Q: What does r2SCAN+rVV10 give for the tetragonal Cr5B3(112)/rhombohedral Sb2Te3(0001) interface (remark: this method failed a lab check: work of separation)?
A: The work of separation per unit area is 2.78 J/m².

Task: estimate the r2SCAN+rVV10 result for YCoB in P4/nmm.
Answer: magnetic moment 0.00 μB per atom